Simulation summary

* Al$_{15}$Si$_8$BiSe$_8$ [#5]: HSE06 with spin-orbit coupling HSE06 band gap including spin-orbit coupling 1.33 eV, VBM spin splitting (HSE06) 93 meV, HSE06 spin-splitting energy ΔE at the CBM 30 meV, valley splitting at the valence band maximum (HSE06) 0.000 meV, HSE06+SOC band gap indirectness (E$_{dir}$ − E$_g$) 0.33 eV